Simulation summary

compound  space group  method  remark  result
PbSb2O6-type CaSb₂O₆  -  DFT-PBEsol  -  volume of the conventional unit cell (Z = 1) 121.1 Å³
Ag₂InGaTe₄  I4̄2m  PET-OMAD-S (machine-learned potential)  -  volume of the conventional unit cell 505.3 Å³; number of atoms in the cell 16
Cs2AuCl4  I4/mmm  SevenNet-l3i5 (machine-learned potential)  -  volume of the conventional unit cell 485.0 Å³; number of atoms in the cell 14
BaSrHf2O6  Fm-3m  DFT-PBE  -  volume of the conventional unit cell 582.2 Å³; number of formula units Z 4
Sr₂NiNbO₆  I4/m  r2SCAN+U  -  volume of the conventional unit cell (Z = 2) 241.2 Å³; volume per atom 12.06 Å³
TiNbMoGa  Cmm2  MS-PBEl  -  volume of the conventional unit cell 128.8 Å³; number of atoms in the cell 8
HfZr₂TiS₈  I4̄2m  DFT-PBE  -  volume of the conventional unit cell 492.5 Å³; number of formula units Z 2
Ca3Sb2S4Te2  R-3m  BEEF-vdW  -  volume of the conventional unit cell (hexagonal axes) 912.4 Å³; number of atoms in the cell 33
Hg₆S₃Te₂Se  P31m  DFT-PBE  doubtful  volume of the conventional unit cell (12 atoms) 368.7 Å³
BaCuZnIn  R3m  DFT-HSE06  -  volume of the conventional unit cell (hexagonal axes, Z = 3) 325.1 Å³
Mg₅CdGa₂  Amm2  PET-OMat-S (machine-learned potential)  -  volume of the conventional unit cell 335.1 Å³; number of formula units Z 2; volume per atom 20.94 Å³
Zn₂In₂Se₅  C2  r2SCAN+rVV10  -  volume of the conventional unit cell 1863 Å³; number of formula units Z 8; volume per atom 25.88 Å³